Calculated properties

At the r2SCAN+rVV10 level, triclinic C11H7O3Re [P-1] shows a rhenium 5d occupation number per atom of 5.7, an occupied Re 5d band center relative to the valence band maximum of -2.17 eV, a hydrogen 1s occupation number per atom of 0.6, an occupied H 1s band center relative to the valence band maximum of -5.83 eV, a carbon 2p occupation number per atom of 2.6 and an occupied C 2p band center relative to the valence band maximum of -4.74 eV.

According to r²SCAN, monoclinic Sc6Ge2PSe3 [C2/m] has a plasma frequency of 3.14 eV, a r.m.s. Fermi speed of 6.11 ×10⁵ m/s, a λ × ρ_0 of 31.6 ×10⁻¹⁶ Ω m², a minimum plasma frequency of 2.74 eV, a maximum plasma frequency of 3.44 eV and a product of resistivity and electron mean free path along the most favourable axis of 27.0 ×10⁻¹⁶ Ω m².